DFT results

When PbPO2Br (I4mm) is calculated with PET-OMAD-S (machine-learned potential), the lowest optical phonon at the zone centre (negative if imaginary) is -494.3 cm⁻¹.

We ran HSE06 hybrid DFT on Ba2SrAu (P4/mmm) and found that its lowest optical phonon at the zone centre (negative if imaginary) is 42.33 cm⁻¹.

When Sn3TeSe5 (P3m1) is calculated with rVV10, the lowest optical phonon at the zone centre (negative if imaginary) is 17.99 cm⁻¹.

When Ga2ZnAgLa (I-4m2) is calculated with HSE06 hybrid DFT, the lowest optical phonon at the zone centre (negative if imaginary) is 61.80 cm⁻¹.

We ran MACE-MPA-0 (machine-learned potential) on Ag3PdSc4 (P4/mmm) and found that its lowest optical phonon at the zone centre (negative if imaginary) is 53.86 cm⁻¹.

When Ga2ZnS2Te2 (C2) is calculated with r2SCAN meta-GGA, the lowest optical phonon at the zone centre (negative if imaginary) is 68.61 cm⁻¹, the mean electronic relative permittivity is 7.241 and the long-wavelength refractive index (mean over directions) is 2.691.

When ε-SnAg3 is calculated with r2SCAN meta-GGA, the lowest optical phonon at the zone centre (negative if imaginary) is 61.23 cm⁻¹.

When Bi2ScNaO6 (R3) ((0001)-plane biaxial strain: -3%) is calculated with r2SCAN meta-GGA, the lowest optical phonon at the zone centre (negative if imaginary) is 108.6 cm⁻¹, the mean electronic relative permittivity is 5.564 and the long-wavelength refractive index (mean over directions) is 2.359.